Calculated properties

[r²SCANh] Ba₈Ca₈La₈Bi₇NbO₄₈ (space group #12): unit-cell volume (Z = 2) = 2434 Å³, volume per atom = 15.21 Å³
[DFT (PBE)] CoPt₅GeSi₅ (space group #6): volume of the unit cell = 173.5 Å³, number of formula units Z = 1
[DFT (PBEsol)] InGaNAs (space group #31): unit cell volume (Z = 2) = 148.7 Å³, volume per atom = 18.59 Å³
[DFT (PBEsol)] Ga₅P₄As (space group #160): unit cell volume (hexagonal axes) = 619.2 Å³, number of formula units Z = 3